{"formula": "(0001) CsKSn2O3 surface", "sg": "R-3m, no. 166", "xc": "HSE06, as a correction to r2SCAN+rVV10", "remark": "the crystal distorts in a learned potential", "surface HSE06 ionization potential [eV]": 2.64, "surface EA (HSE06) [eV]": 1.00}
{"formula": "alpha-ZnP2", "sg": "P43212", "case": "(001) surface", "xc": "HSE06, as a correction to r2SCAN+rVV10", "surface HSE06 ionization potential [eV]": 5.32, "surface EA (HSE06) [eV]": 3.19}
{"formula": "(0001) InNbO3 surface", "sg": "R-3, no. 148", "xc": "HSE06, as a correction to r2SCAN+rVV10", "surface HSE06 ionization potential [eV]": 4.23, "E_vac − E_CBM (HSE06, most stable face) [eV]": 3.13}